{"formula": "Mg4Rh7As6", "sg": "Im-3m", "xc": "r2SCAN", "compression modulus [GPa]": 149}
{"formula": "Mg3Hf5Zr", "sg": "Cm", "xc": "PET-OMAD-S (machine-learned potential)", "compression modulus [GPa]": 68}
{"formula": "Hf2V3MnH2", "sg": "C2/m", "xc": "r2SCAN", "compression modulus [GPa]": 133}
{"formula": "ScIn2VO6", "sg": "R3", "xc": "r2SCAN+U", "compression modulus [GPa]": 188}